- HgS (#31): r²SCAN+SOC valence-band spin-splitting energy 0.00 meV, conduction-band spin splitting 0.00 meV, spin-splitting parameter α of the conduction band 0.11 eV Å